{"formula": "tetragonal NaFeNb2O6", "sg": "P42/nmc, no. 137", "case": "wavelength: 633, thickness: 10", "xc": "DFT-r2SCAN", "minimum ħω_p over polarizations [eV]": 2.47, "intermediate-to-maximum principal plasma frequency ratio": 0.98, "optical transmission window width above the lowest-energy plasmon [eV]": 0.00, "R(633 nm) [%]": 6, "localized surface plasmon resonance quality factor −ε1/ε2 at 633 nm": 0.00, "L*": 36}
{"formula": "hexagonal W5B4C3", "sg": "P-6m2, no. 187", "case": "wavelength: 633, thickness: 10", "xc": "DFT-r2SCAN", "minimum ħω_p over polarizations [eV]": 1.89, "intermediate-to-maximum principal plasma frequency ratio": 1, "R(633 nm) [%]": 46, "localized surface plasmon resonance quality factor −ε1/ε2 at 633 nm": 0.00, "L*": 73, "CIE a*": 3}